demicheleite-(I) (BiSI) [Pnma] by r2SCAN+rVV10 -> m*_DOS (electrons) 1.2 mₑ, CB effective density of states at room temperature 3.2e+19 cm^-3, energy separation to the next conduction band 0.00 eV, hole mass 1.2 mₑ, mh* (DOS) 4.2 mₑ, NV (300 K) 2.1e+20 cm^-3
Nb2VTiS8 [P-3m1, No. 164] by HSE06+D3(BJ) -> calculated E_gap 0.0 eV
FeMn3Sc2 [P6_3/mmc, No. 194] by PBEsol -> magnetic moment 0.2 μ_B/atom
Al3Ru2La2 [C2/m, No. 12] by r²SCAN -> ρλ product along the least favorable axis 28.7 ×10⁻¹⁶ Ω m²
PtFe [I4_1/amd, No. 141] by r²SCAN -> bare intraband plasma frequency ħω_p 5.83 eV, unscreened plasma energy (minimum over polarisation directions) 5.72 eV, solar-weighted absorptance of an optically thick sample 37 %, T_vis of a 10 nm film 20 %, spectral extent of optical hyperbolicity 0.00 eV, average interband contribution to Im(ε) in the 800–2500 nm range 37
film of I-42d ZnSnP2(110) on F-43m ZnSe(110) by HSE06 (remark: not checked against measurements) -> band offset VBM(ZnSnP2) − VBM(ZnSe) 0.58 eV, band offset CBM(ZnSnP2) − CBM(ZnSe) -0.04 eV
PtI3 [C2/c, No. 15], iodine-site selenium (Se_{I}), site 8f at 0.14 0.1 0.12, in equilibrium with the phases into which the crystal would decompose by r2SCAN+rVV10 with HSE06 band edges -> formation energy with the Fermi level at midgap 0.78 eV
ordered Si1.5Sn0.5O3 [R-3m, No. 166] by r²SCAN -> Debye temperature from elastic constants 643.2 K
CoVAs [Pnma, No. 62], at 300 K by r²SCAN -> third-order anharmonic force in classically sampled thermal configurations as a percent of the harmonic force 16, percentage contribution of four-phonon processes to the scattering of heat-carrying phonons 4, percentage of κ_lat carried by phonon coherences 1
ordered Y2PSe0.5S0.5 [P2/m, No. 10] by r²SCAN -> elastic stiffness constant C46 22.1 GPa
CoScGe, (10-10) film, about 11 Å thick (on the ordered crystal's own axes) by HSE06 -> work function Φ 3.5 eV
AgC2N3 [P3_121, No. 152], (10-10)-oriented surface, N termination above C, a half-occupied layer of C2N2, N, Ag and N by r2SCAN+rVV10 -> change in distance of the outermost N atoms from the slab midplane on relaxation -0.02 angstrom
graphite (C) [P6_3/mmc, No. 194], neutral carbon vacancy (V_{C}), site 2c at 1/3 2/3 0.25, C-rich by r2SCAN+rVV10 -> energy of formation with atoms fixed at their unrelaxed positions 8.68 eV
BaSb2B2O7 [R32], K on Ba's site, in the growth that favours it most by r2SCAN with HSE06 band edges (remark: further charges may be stable) -> formation energy at the VBM for charge state 0 2.62 eV, formation energy at the VBM for charge state -1 3.14 eV
CaRb2Br2I2 [I4/mmm, No. 139] by SevenNet-0 (machine-learned potential) -> volume per atom 43 Å^3/atom
Ir3Ge2P2 [P2_1/c, No. 14] by r²SCAN -> P 3p PDOS per atom integrated over occupied states 3.3, band center ε_3p − EF of occupied P states -4.93 eV